Simulation summary

At the DFT (r2SCAN) level, a (010) slab of Ba4Ir3O10 [Cmce, orthorhombic] (outermost layer O, subsurface Ba and Ir) shows a vertical relaxation of surface oxygen (negative towards the centre of the slab) of -0.03 Å.
According to DFT (r2SCAN), FePt [Pmma, orthorhombic] has a Fe 3d contribution to N(EF) in states per eV per Fe atom of 0.66 and a Pt 5d contribution to N(EF) in states per eV per Pt atom of 0.17.
According to r2SCAN+U, NiTi(PO4)2 [R3, rhombohedral] has a mean atoms-in-molecules (AIM) charge on Ni of 1.47 e, a mean atoms-in-molecules (AIM) charge on Ti of 2.48 e, a mean atoms-in-molecules (AIM) charge on P of 3.90 e and a mean atoms-in-molecules (AIM) charge on O of -1.47 e.
At the r2SCAN+U level, Ba2LuFeO6 [Fm-3m, cubic] shows a max. atomic-sphere spin moment ms of 2.79 μB.
At the r2SCAN with HSE06 band edges level, the V_Ca defect in Ca6GaN5 [P6_3/mcm, hexagonal] (remark: further charges may be stable) shows a no. of unpaired electrons for defect charge +4 of 0.00, a no. of unpaired electrons for defect charge +3 of 1, a no. of unpaired electrons for defect charge +2 of 0.00 and a no. of unpaired electrons for defect charge -2 of 0.00.
According to hybrid DFT (HSE06), KNaPrTaO5 [P4/nmm] (remark: 4f levels left out) has a computed smallest valence-to-conduction band separation at the same k-point of 4.91 eV, a computed band gap including spin-orbit coupling of 4.91 eV and a computed lowest direct bandgap including spin-orbit interaction of 4.91 eV.
At the PET-MAD-S 1.6+D3(BJ) (machine-learned potential) level, Ca2H2BrI [P4mm] shows a GH of 21.83 GPa, a polycrystalline Young's modulus (Hill) of 53.18 GPa, an elastic tensor component C11 of 81.66 GPa, an elastic tensor component C12 of 11.97 GPa, an elastic tensor component C13 of 20.16 GPa and an elastic tensor component C33 of 34.15 GPa.
At the r2SCAN+rVV10 level, (N2H5)(BF4) [C2/c] shows an effective mass of electrons at an angle of 8° to the normal of the (100) plane of 0.69 m_e, an electron effective mass me* along the b direction of 1.3 m_e and an effective mass mn* for electrons 8° away from the c axis of 1.4 m_e.
At the DFT (r2SCAN) level, BaMg4AgIn2 [R-3m, rhombohedral] shows a mean atoms-in-molecules (AIM) charge on Ba of 1.10 e, a mean atoms-in-molecules (AIM) charge on Mg of 1.30 e, a mean atoms-in-molecules (AIM) charge on Ag of -2.07 e and a mean atoms-in-molecules (AIM) charge on In of -2.11 e.
At the optB86b-vdW level, Sn2TiO4 [P-3m1, trigonal] shows a V/N of 17 A^3/atom.
At the r2SCAN+rVV10 level, Tl2PuI2Br4 [Immm] shows a dNN(Pu–Br) of 2.73 Å, a dNN(Pu–I) of 3.00 Å and a dNN(Tl–Br) of 3.44 Å.
According to DFT (r2SCAN), a (112) slab of NbGa2Al [I-4m2, tetragonal] has a surface energy σ of 1.6 J m⁻².